monoclinic In15GaSb16 (Cm, no. 8) | DFT-HSE06 | calculated energy gap 0.3 eV
cubic AlCrF6 (Fm-3m, no. 225) | DFT-HSE06 | calculated energy gap 5.4 eV
RbICl2 (P63/mmc) | r2SCANh+SOC | calculated energy gap 3.0 eV
CsTa3O6(SeO3)2 (P-3m1) | DFT-HSE06 | calculated energy gap 4.2 eV
orthorhombic CsAuSe (Cmcm, no. 63) | BEEF-vdW | calculated energy gap 1.7 eV
Ba3La2Ti2Nb2O15 (P-3m1) | DFT-HSE06 | calculated energy gap 4.0 eV
UI3Br (Cmcm) | DFT-HSE06 | calculated energy gap 2.5 eV
cubic Zn8As5P (F-43m, no. 216) | DFT-HSE06 | calculated energy gap 0.0 eV
BaSr2Hg4 (Immm) | MGGAC | calculated energy gap 0.0 eV
triclinic SeF (P1, no. 1) | DFT-HSE06 | calculated energy gap 2.3 eV
CuAlP2Se6 (R3) | DFT-HSE06 | calculated energy gap 1.9 eV
Cd4SnGeO8 (C2/m), +1.5% biaxial strain in the (010) plane, other dimensions held | DFT-HSE06 | calculated energy gap 1.8 eV